Computed values

Q: What does PET-OMAD-S (machine-learned potential) give for PdS (space group P42/mmc)?
A: The cell volume V is 73.39 Å³ and the number of atoms in the cell is 4.

Q: What does r²SCAN give for AlNaSe2 (space group I-42d)?
A: The volume of the unit cell (Z = 4) is 418.9 Å³ and the volume per atom is 26.18 Å³.

Q: What does MACE-MPA-0 (machine-learned potential) give for CGa2O (space group R-3m)?
A: The unit-cell volume (hexagonal axes) is 127.2 Å³ and the number of atoms in the cell is 12.

Task: estimate the r²SCAN result for Ca2Pt3AuSi4 (space group P-4m2).
Answer: cell volume (Z = 1) 177.7 Å³ and volume per atom 17.77 Å³

Task: estimate the r2SCAN+rVV10 result for La5Sb6Sr (space group C2/m).
Answer: volume of the unit cell 845.0 Å³ and number of atoms in the cell 24

Task: estimate the r²SCAN result for N2SeZr2 (space group P63/mmc).
Answer: unit cell volume (Z = 2) 153.2 Å³

Q: What does r²SCAN give for HfMgMn2 (space group P1)?
A: The volume of the conventional unit cell (80 atoms) is 1410 Å³.

Q: What does PET-MAD-S 1.6 (machine-learned potential) give for L12 LaPb3 (space group Pm-3m)?
A: The cell volume (4 atoms) is 121.2 Å³ and the volume per atom is 30.30 Å³.